DFT results

Q: What does DFT (r2SCAN) give for monoclinic Sc6BiAs3P2 (space group C2/m)?
A: The average volume per atom is 21 A^3/atom.

Task: estimate the DFT (r2SCAN) result for hexagonal CaInSn (space group P63/mmc).
Answer: imaginary part of the interband dielectric function at 0.5 eV 1.9, imaginary part of the interband dielectric function at 0.75 eV 6.4, imaginary part of the interband dielectric function at 1 eV 10, imaginary part of the interband dielectric function at 1.25 eV 15, imaginary part of the interband dielectric function at 1.5 eV 25 and imaginary part of the interband dielectric function at 2 eV 29

Task: estimate the DFT (r2SCAN) result for monoclinic Sr2(PO4)I (space group P21/c).
Answer: compression modulus 33 GPa

Q: What does r2SCAN with HSE06 band edges give for interstitial H in Cu2CdGeTeS3 (space group Cm)?
A: The 0–0 transition energy for hole capture starting from charge state 0 is 0.86 eV, the relaxation energy E_rel (hole capture, initial charge 0) is 0.43 eV, the vertical emission energy for radiative hole capture by the 0 state is 0.43 eV and the free-to-bound emission linewidth at 300 K (hole capture in charge state 0) is 0.36 eV.

Task: estimate the DFT (PBEsol) result for Nb4CN (space group Cmmm) (on the lattice of Hf4CN).
Answer: frequency of the lowest Γ-point optical mode (negative values denote imaginary frequencies) -40.09 1/cm

Q: What does PBEsol+DMFT give for tetragonal Ti3VMn4 (space group P4/mmm)?
A: The max. long-lived d moment (PM state) is 0.379 μB and the max. instantaneous d moment is 1.943 μB.

Task: estimate the DFT (PBEsol) result for hexagonal Mn4HgGaC2 (space group P-6m2) (spins ferromagnetic).
Answer: average volume per atom 12 A^3/atom

Q: What does r2SCAN+SOC give for negative charge carriers (e⁻) in tetragonal Ag2InGaTe4 (space group I-4) (remark: The undoped crystal's own electrons and holes change the coefficient by 10 μV/K or more up to 10¹⁸ per cm³ at 900 K, and the second set's often at heavier doping and lower temperature too. Those values hang on the gap, and on giving electrons and holes the same relaxation time. r2SCAN usually makes a gap too narrow. HSE06 gives these bands a gap of 0.93 eV)?
A: The maximum PF/τ at 600 K with a Seebeck coefficient of at least 100 μV/K in magnitude is 2.7 ×10¹⁰ W/(m K² s).

Q: What does DFT (r2SCAN) give for MgScTiCSn (space group Pmmm)?
A: The frequency of the lowest Γ-point optical mode (negative values denote imaginary frequencies) is 125.7 1/cm.

Q: What does r2SCAN+rVV10 give for C16H17NO2 (space group P-1)?
A: The NN C–H separation is 1.08 angstrom, the NN C–O separation is 1.21 angstrom, the nearest-neighbour C–C distance is 1.38 angstrom and the NN C–N separation is 1.40 angstrom.

Task: estimate the DFT (r2SCAN) result for monoclinic Ba6ZnRu2O12 (space group C2/m) (at 300 K).
Answer: heat-carrier mean free path (median) 47 nm, median v_g (heat carriers) 2.5 km/s and median relaxation time τ of the heat carriers 13 ps

Task: estimate the DFT (r2SCAN) result for rhombohedral Ba2Au2Zn15 (space group R-3m).
Answer: average Bader volume of Ba 24.7 Å^3, average Bader volume of Au 21.8 Å^3 and average Bader volume of Zn 16.3 Å^3

Q: What does r2SCAN+rVV10 give for monoclinic CsRb2AlS3 (space group C2/m)?
A: The density-of-states mass of conduction electrons is 0.35 m_0, the conduction band effective density of states N_c at 300 K is 5.3e+18 cm^-3, the energy separation to the next conduction band is 1.11 eV, the valence-band hole effective mass is 6.3 m_0, the valence-band density-of-states effective mass is 5.4 m_0 and the N_V (300 K) is 3.2e+20 cm^-3.

Task: estimate the DFT (r2SCAN) result for cubic double perovskite Sr2AlTaO6.
Answer: F_vib(50 K) 65 meV/atom, F_vib(100 K) 63 meV/atom, F_vib(200 K) 54 meV/atom, F_vib(298 K) 36 meV/atom, F_vib(600 K) -53 meV/atom and F_vib(1000 K) -226 meV/atom

Task: estimate the SevenNet-l3i5 (machine-learned potential) result for a Cu_Co center in tetragonal CrCoPt2 (space group P4/mmm) (1 in 8).
Answer: ΔE_sub 0.1 eV

Task: estimate the PBEsol+DMFT at 600 K with U = 5.6 eV and a fixed double counting result for Fe5B2 (space group Cmmm) (u: 5.6, double counting: fixed, bands: pbesol, kelvin: 600).
Answer: magnetic-ion PDOS normalized to the total DOS at the poorer DMFT gap edge (0 when the gap is absent or determined by a wide band) 0.00 %

Task: estimate the DFT (r2SCAN) result for glassy Ga0.52Zn0.48Ox (remark: a learned potential made the glass).
Answer: static dielectric constant 11.886

Task: estimate the MACE-MPA-0 (machine-learned potential) result for tetragonal Y2CuZnSb2O2 (space group P-4m2).
Answer: C44 17.75 GPa, Voigt-Reuss-Hill Poisson ratio ν_VRH 0.376, aggregate compressional wave velocity V_P 4.113 km/s, shear sound speed (polycrystalline) 1.835 km/s and Debye temperature from elastic wave velocities 228.7 K

Q: What does DFT (r2SCAN) give for ScHfSb (space group I4/mmm)?
A: The average volume per atom is 23 A^3/atom.

Task: estimate the r2SCAN+U+rVV10 result for cubic Cs2RbVCl6 (space group Fm-3m).
Answer: Cl-site V_zz 8.10 ×10²¹ V/m², EFG asymmetry parameter η at the Cl site 0.23, Cl quadrupolar coupling constant C_Q (absolute value) 16.0 MHz and highest NQR transition frequency for Cl 8.07 MHz

Task: estimate the r2SCAN+rVV10 with HSE06 band edges result for a La_Ba center in orthorhombic BaZnSnS4 (space group Fdd2) (site 8a at 0 0 0.0).
Answer: unpaired-electron count n_unp at a net charge of +1 0.00, unpaired-electron count n_unp at a net charge of 0 1 and unpaired-electron count n_unp at a net charge of -1 0.00

Task: estimate the DFT (LDA) result for orthorhombic BaAgNiAl5 (space group Imm2).
Answer: electronic DOS in a window of about ±0.2 eV centered on the Fermi energy 0.306 states/eV per atom

Task: estimate the DFT (r2SCAN) result for monoclinic Al(TeO3)F (space group P21/c) (at 600 K).
Answer: κ_L 4.5 W/(m K), k_L (no isotope scattering) 4.5 W/(m K), phonon thermal conductivity for a grain size of 100 nm 3.5 W/(m K), lattice thermal diffusivity 1.4 mm²/s, isochoric heat capacity Cv 3.11 MJ/(m³ K) and specific-heat-weighted anharmonic phonon linewidth in percent of frequency 2.8

Task: estimate the DFT (r2SCAN) result for orthorhombic Pd4TlSb2As (space group Imm2).
Answer: average volume per atom 20 A^3/atom

Q: What does DFT (r2SCAN) give for MnRhZn4 (space group Immm)?
A: The manganese 3d density of states at the Fermi energy per eV per manganese atom is 0.27, the rhodium 4d density of states at the Fermi energy per eV per rhodium atom is 0.30 and the zinc 3d density of states at the Fermi energy per eV per zinc atom is 0.005.

Task: estimate the r2SCAN+rVV10 with HSE06 band edges result for P63/mcm Zr5Al3C(10-10) on F-43m AlAs(110) (remark: this method failed a lab check: a barrier's change between two metals on one substrate).
Answer: barrier height Φ_Bn 0.55 eV and barrier height Φ_Bp 1.43 eV

Q: What does HSEsol give for trigonal MgCdMn4Te6 (space group P3m1) (on the lattice of MgCdZn4Te6)?
A: The largest local spin magnetic moment μ_spin is 4.520 μB.

Q: What does DFT (PBEsol) give for tetragonal Fe4Pt (space group I4/m)?
A: The intrinsic resistivity at 300 K is 4 micro-ohm cm.

Task: estimate the r2SCAN+U result for orthorhombic ZnMnO3 (space group Pnma).
Answer: NN Mn–O separation 1.88 angstrom and NN Zn–O separation 2.01 angstrom

Task: estimate the hybrid DFT (HSE06) result for monoclinic K2SrNpBr8 (space group P2/m).
Answer: calculated minimum direct band gap 2.42 eV

Q: What does PET-OMat-S (machine-learned potential) give for tetragonal CaNiGe (space group P4/nmm) (remark: without LO-TO splitting)?
A: The highest-frequency Γ mode without LO–TO splitting is 222 1/cm.

Q: What does r2SCAN0 give for CsPO3 (space group C2221)?
A: The average volume per atom is 19 A^3/atom.